Within vdW-DF3-opt2, laitakarite (Bi$_4$Se$_2$S) is found to have a net magnetic moment per formula unit of 0.00 μB.

Y$_4$BiTe$_3$ (space group Pm$\bar{3}$m, No. 221) was studied in r2SCAN+rVV10, where its total spin moment equals 0.00 μB per formula unit.

TiCo2Ni (space group I-4m2) was studied in GGA-PBEsol (remark: another spin order may be lower), where its total magnetic moment equals 2.05 μB/formula unit.

Within r²SCAN, CaDyZn17 (space group R3m) (remark: 4f moments left out) is found to have a magnetic moment of 0.00 μB per formula unit.

NaBa$_2$BrO$_6$ (space group Fm$\bar{3}$m, No. 225) was studied in r²SCAN, where its magnetic moment per formula unit equals 0.00 μB.

VCoAl2 (space group P4/mmm) was studied in r²SCAN, where its total magnetic moment equals 0.00 μB/formula unit.

Sr$_4$CrFeO$_6$ (space group C2/m, No. 12) was studied in r²SCAN, where its total magnetic moment per formula unit equals 0.00 μB.

Ir$_2$AsO$_5$ (space group Immm, No. 71) was studied in r2SCAN+rVV10, where its magnetic moment equals 0.00 μB per formula unit.

Zn$_6$Ga$_2$O$_9$ (space group P$\bar{3}$1m, No. 162) was studied in r²SCAN, where its magnetic moment equals 0.00 μB/formula unit.

GdRu2P2 (space group I4/mmm) was studied in r²SCAN, where its magnetic moment equals 0.00 μB per formula unit.

Ba$_4$CaCrSi$_8$B$_4$O$_{28}$ (space group Fmm2, No. 42) was studied in PBE0 (remark: the magnetic order is undecided), where its total magnetic moment equals 4.00 μB/formula unit.

Within r²SCAN, WMoPt2 (space group Pmm2) is found to have a total magnetic moment of 0.00 μB/formula unit.